With DFT-PBEsol, we obtain for LuH$_{2}$O$_{2}$Cl (P2$_{1}$/m, no. 11) a unit cell volume of 133.9 Å³ and a number of formula units Z of 2.
Calculations on K2LaBiSe4 (P2/m) with vdW-DF3-opt1 yield a cell volume of 243.3 Å³, a number of formula units Z of 1 and a volume per atom of 30.42 Å³.
With r2SCAN+U, we obtain for NiEu$_{2}$RaO$_{5}$ (Immm, no. 71) a volume of the conventional unit cell (Z = 2) of 261.4 Å³.
Calculations on SnAs$_{2}$Se$_{4}$ (I$\bar{4}$m2, no. 119) with DFT-r2SCAN yield a unit cell volume of 341.7 Å³ and a number of atoms in the cell of 14.
Calculations on Hg5S3Te2 (I-4m2) with DFT-r2SCAN yield a unit cell volume of 591.3 Å³ and a number of formula units Z of 2.
With DFT (LDA), we obtain for Al$_{2}$InP$_{2}$As (I$\bar{4}$m2, no. 119) a unit cell volume of 266.3 Å³ and a number of atoms in the cell of 12.
Calculations on In$_{2}$AuNi$_{5}$ (I4/mmm, no. 139) with SevenNet-l3i5 (machine-learned potential) yield a cell volume (Z = 2) of 226.3 Å³.
Calculations on Y3NiPd (C2/m) with DFT-r2SCAN yield a unit cell volume of 473.6 Å³ and a number of atoms in the cell of 20.